At the r2SCAN with HSE06 band edges level, Cd2SeTe(110) with a Tl overlayer (remark: this method failed a lab check: a barrier's change between two contacts on one III–V crystal; this method failed a lab check: a barrier's change between two nitrides or other such compounds on Si or Ge) shows a Schottky barrier to the conduction band of -0.0186 eV and a Schottky barrier to the valence band of 1.12 eV.

According to r2SCAN+rVV10 with HSE06 band edges, orthorhombic Ba2ZnSb2(010) with a rutile IrO2(110) overlayer (remark: this method failed a lab check: a barrier's change between two metals on one substrate) has a Schottky barrier to the conduction band of 0.242 eV and a Schottky barrier to the valence band of 0.373 eV.

According to r2SCAN with HSE06 band edges, AlGaSb2(110) with a TiRh3 overlayer (remark: this method failed its lab check) has a Schottky barrier to the conduction band of 0.49 eV and a Schottky barrier to the valence band of 0.36 eV.

According to r2SCAN+rVV10 with HSE06 band edges, Cmcm NiB(111) on P63mc GaN(10-10) (remark: this method failed a lab check: a barrier's change between two metals on one substrate) has a Schottky barrier to the conduction band of 1.25 eV and a Schottky barrier to the valence band of 1.95 eV.